compound	space group	functional	unit cell volume [Å³]	number of atoms in the cell
Co2(PO4)F	No. 141	r2SCAN+U+rVV10	361.3	32